GFN1-xTB (tight binding) predicts that Nb7Ru in Im-3m (+4.5% uniaxial strain along [001], other dimensions held) has a strain energy of 19.09 meV atom⁻¹ and a tension-positive uniaxial stress of 6.792 GPa.
r²SCAN+U predicts that Cr₂TcAsO₆ in P1 has an energy separation between the spin-up and spin-down valence band maxima of 0.52 eV and an opposite-spin CBM relative to the overall CBM of 1.14 eV.
DFT-PBEsol predicts that strontium on the cesium site (SrCs) in cesium hexachlororuthenate in Fm3̄m (substitution level 1/8) has a total spin moment per cell of 7 μ_B and a max. atomic spin moment ms of 1.204 μ_B.
DFT-HSE06 gives Ca₃VN₃ in Cmcm a 300 K lattice thermal conductivity (LTC) along a from the Peierls–Boltzmann equation using HSE06 of 6.21 W/m·K, a BTE-calculated LTC along the b axis at room temperature using HSE06 of 7.67 W/m·K, a phonon thermal conductivity along c at room temperature from Boltzmann transport calculations with the HSE06 hybrid functional of 9.09 W/m·K, a mean free path above which phonons carry half of the heat at room temperature (Boltzmann transport, HSE06) of 32.6 nm, a directionally averaged lattice thermal conductivity κL of the isotopically pure crystal at room temperature from the HSE06 phonon BTE of 7.73 W/m·K and a fractional four-phonon scattering rate Γ4/Γ_tot of heat-carrying phonons at room temperature from the HSE06 Boltzmann transport equation (BTE) of 11.3 %.
r²SCAN with HSE06 band edges gives magnesium on the lanthanum site (MgLa) in lanthanum oxyselenide in P3̄m1 (optimal growth conditions for forming the defect) (remark: further charges may be stable) a defect formation energy at the valence band maximum (q = 0) of 2.74 eV and a defect formation energy at the valence band maximum (q = -1) of 3.30 eV.
r²SCAN+U gives LaCrSbO₆ in Cc a La-site Vzz of -8.94 ×10²¹ V/m², a lanthanum electric field gradient (EFG) asymmetry parameter of 0.51, a magnitude of the La quadrupole coupling constant of 44.5 MHz, a highest ν_NQR(La) of 9.29 MHz, a Cr-site Vzz of -8.74 ×10²¹ V/m² and a chromium electric field gradient (EFG) asymmetry parameter of 0.09.
r²SCAN+rVV10 predicts that amorphous Si-C-N (31 at.% C and 12 at.% N, balance Si, 2.736 g/cc) (remark: a learned potential made the glass) has a P of -5.0 GPa.
r²SCAN+SOC predicts that electrons in In₃AlAs₄ in P4̄3m (remark: The undoped crystal's own electrons and holes change the coefficient by 10 μV/K or more up to 10¹⁸ per cm³ at 900 K, and the second set's often at heavier doping and lower temperature too. Those values hang on the gap, and on giving electrons and holes the same relaxation time. r2SCAN usually makes a gap too narrow. HSE06 gives these bands a gap of 0.93 eV) has a maximum power factor divided by relaxation time at 900 K with a Seebeck coefficient magnitude of at least 100 μV/K of 4.5 ×10¹⁰ W/(m K² s).